Computed values

According to PET-MAD-S 1.6 (machine-learned potential), tetragonal PdNiSi₂ in P4mm has a volume of the conventional unit cell (Z = 1) of 51.36 Å³.
At the HSEsol level, Rb2In2(Te4O10)(TeO3)2 in P-1 shows a unit cell volume of 449.0 Å³, a number of formula units Z of 1 and a volume per atom of 17.27 Å³.
According to rVV10, rhombohedral SnGeSb₂Se₅ in R3m has a cell volume (hexagonal axes, Z = 3) of 758.7 Å³.
At the PBEsol level, rhombohedral BeB₂ (beryllium diboride) in R3m shows a volume of the unit cell (hexagonal axes) of 67.05 Å³ and a number of formula units Z of 3.
At the LDA level, rhombohedral Y₂ScAlO₆ in R3 shows a volume of the unit cell (hexagonal axes) of 349.9 Å³, a number of atoms in the cell of 30 and a volume per atom of 11.66 Å³.
According to r²SCAN, rhombohedral Ag₃AsSe₃ in R3c has a unit cell volume (hexagonal axes) of 1006 Å³ and a number of atoms in the cell of 42.
At the PBEsol level, InAlHf2O6 in P4/mmm shows a volume of the unit cell of 131.0 Å³ and a number of atoms in the cell of 10.
According to PBEsol, rhombohedral Pb₂Cd₅SeTe₆ in R3m has a unit cell volume (hexagonal axes, 42 atoms) of 1179 Å³.
According to PET-OMat-S (machine-learned potential), TiSiC2 in Cm has a unit cell volume (Z = 14) of 666.2 Å³.
According to r²SCAN, hexagonal RaRh in P6₃/mmc has a unit cell volume (Z = 2) of 128.6 Å³.
At the r2SCAN+rVV10 level, Ca15Bi32GeO64 in C2/m shows a unit-cell volume (224 atoms) of 3777 Å³.
At the r²SCAN level, orthorhombic ScMn₆In₆ in Immm shows a conventional cell volume of 505.4 Å³, a number of formula units Z of 2 and a volume per atom of 19.44 Å³.
At the r²SCAN level, rhombohedral Li₂WO₄ (lithium tungsten oxide) in R3̄ shows a cell volume (hexagonal axes, 126 atoms) of 1700 Å³.
According to PBE, tetragonal Hf₃Fe₅B₂ in P4/mbm has a unit-cell volume (Z = 2) of 243.6 Å³.
According to LDA, tetragonal Pb₂CdH₆ in I4/mmm has a cell volume of 211.4 Å³ and a number of formula units Z of 2.
At the r2SCAN+U level, trigonal LiMnVF₆ in P321 shows a unit cell volume of 312.9 Å³, a number of formula units Z of 3 and a volume per atom of 11.59 Å³.
At the HSE06 level, rhombohedral KRb₂Cu₃As₂ in R3̄m shows a unit cell volume (hexagonal axes) of 660.4 Å³ and a number of atoms in the cell of 24.
According to r²SCAN, tetragonal Hf₂Pd₂Cu₂InAl in P4̄m2 has a cell volume V of 129.4 Å³ and a number of atoms in the cell of 8.
At the HSE06 level, orthorhombic In₂Al₃As₂Sb₃ in Imm2 shows a unit-cell volume (20 atoms) of 576.0 Å³ and a volume per atom of 28.80 Å³.
At the r2SCAN+rVV10 level, hexagonal Nd₃HfAs₅ in P6₃/mcm shows a unit-cell volume (Z = 2) of 409.9 Å³.
According to HSE06, trigonal Zr₂S in P3̄m1 has a unit cell volume of 60.06 Å³ and a number of formula units Z of 1.
At the PBEsol level, cubic Nb₄Co₄Sn₃Pb in P4̄3m shows a volume of the conventional unit cell (12 atoms) of 206.7 Å³ and a volume per atom of 17.22 Å³.
According to SCAN+rVV10, Sr2SH2 in P-3m1 has a unit cell volume (Z = 1) of 104.7 Å³ and a volume per atom of 20.93 Å³.
According to r2SCAN+rVV10, orthorhombic TiP₂ (titanium diphosphide) in Pnma has a unit cell volume (Z = 4) of 169.4 Å³.